| Crystal | Symmetry | Theory | Remark | Electronic thermal conductivity from the Wiedemann–Franz law at 300 K [W/mK] | Bulk/shear modulus ratio | Speed of sound (longitudinal) [km/s] | Shear wave velocity [km/s] | Average elastic wave velocity v$_{m}$ [km/s] | Debye temperature θ$_{D}$ [K] | κ$_{min}$ [W/mK] |
|---|---|---|---|---|---|---|---|---|---|---|
| cubic Ni$_{4}$Ca$_{3}$Si$_{4}$ | I-43m, No. 217 | r2SCAN | metallic, and in good metals electrons carry most of the heat | 20 | 1.90 | 6.46 | 3.59 | 4.00 | 467 | 1.2 |
| CaScMgIn | F-43m | r2SCAN | metallic, and in good metals electrons carry most of the heat | 28 | 1.58 | 4.87 | 2.85 | 3.16 | 321 | 0.68 |